Computed values

Crystal	Space group	Theory	Remark	Result
GaZnAu6	#69	PET-OMat-S (machine-learned potential)	doubtful: it relaxed to a cell whose proportions differ from the given one's by over 8%	cell volume V 552.9 Å³; number of atoms in the cell 32
InOF	#70	r2SCAN	-	cell volume V (48 atoms) 605.8 Å³